Simulation summary

According to DFT-r2SCAN, Ni₂CeMgP₂ (P-3m1) has an elastic modulus C33 of 87.42 GPa, an elastic modulus C44 of 56.05 GPa, a ν_VRH of 0.284, a longitudinal sound velocity vl (polycrystalline) of 5.333 km/s, an aggregate shear-wave velocity VS of 2.927 km/s and an elastic-constant Debye temperature TD of 389.0 K.